Calculated properties

| compound | symmetry | method | remark | net moment per formula unit [μB] |
|---|---|---|---|---|
| Sc3Co2Pd intermetallic | P4/mmm | DFT (r2SCAN) | - | 0.93 |
| FeRuCoNi | Fmmm | DFT (LDA) | another spin order may be lower | 2.83 |
| bismuth iron aluminum oxide Bi2FeAlO6 | Amm2 | DFT (r2SCAN) | not the ground state | 4.72 |
| sodium osmium ruthenium fluoride Na2OsRuF12 | C2 | DFT-PBEsol | doubtful: the run may have ended in a false, metastable or unconverged electronic or spin state | 0.00 |
| Mn2Hg5 | P4/mbm | r²SCAN+rVV10 | other calculations of this phase find no net moment | 8.32 |
| strontium vanadium oxide Sr4V3O10 | C2/m | PBE+U | another spin order may be lower | 2.99 |
| lutetium tantalum boride LuTa2B6 | P6/mmm | DFT (r2SCAN) | - | 0.00 |
| V3Zn2N | P4132 | DFT (r2SCAN) | - | 0.00 |
| yttrium ruthenium boride YRuB2 | Pnma | DFT (r2SCAN) | - | 0.00 |
| VPt3S4Se4 | Pm | rVV10 | another spin order may be lower | 1.00 |
| magnesium vanadium oxide MgV2O4 | I41/amd | DFT-PBEsol | - | 0.00 |
| LaRh2Ga2 intermetallic | P4/nmm | r²SCAN+rVV10 | - | 0.00 |
| VCu2Zn intermetallic | P4/nmm | DFT (r2SCAN) | - | 0.00 |
| SrLaNiCuGe2N2 | Pmm2 | DFT-PBEsol | - | 0.00 |
| Ba3Lu2O5Te | P4/mmm | DFT (r2SCAN) | - | 0.00 |
| BaZnSi2Te6 | P1 | HSEsol | - | 0.00 |
| Y2GaSi | P21/m | DFT (r2SCAN) | - | 0.00 |
| copper molybdate-III | - | DFT (r2SCAN) | not the ground state; doubtful: two programs disagree under PBEsol | 1.00 |
| Cr2CoB2 | Cmmm | DFT (r2SCAN) | - | 4.5 |
| Cu3Be2B3Te8 | P2221 | r²SCAN+rVV10 | - | 0.00 |
| BaCo4N2 | P-1 | DFT (r2SCAN) | the magnetic order is undecided | 7.6 |
| potassium calcium carbonate fluoride | P-6m2 | DFT (r2SCAN) | - | 0.00 |
| PdCo5 intermetallic | P-6m2 | DFT (LDA) | another spin order may be lower | 8.43 |
| B2 NiMn | Pm-3m | DFT (LDA) | - | 4.22 |
| D03 Fe3Ge | - | LDA (VWN) | - | 4.96 |
| WBO3 | R-3c | DFT (r2SCAN) | - | 0.00 |
| CeIn3 intermetallic | Pm-3m | DFT-PBE | in its own antiferromagnetic order | 0.00 |
| HfZr2CN2 | Immm | DFT (r2SCAN) | - | 0.00 |
| TiCo7 | P-6m2 | vdW-DF2 | doubtful | 8.51 |
| half-Heusler MnPtSn | F-43m | DFT (r2SCAN) | - | 4.0 |
| CoPd2Ni intermetallic | Pmm2 | DFT-PBE | another spin order may be lower | 3.23 |
| nickel hafnium sulfide NiHfS3 | P-31c | r²SCAN+rVV10 | - | 0.00 |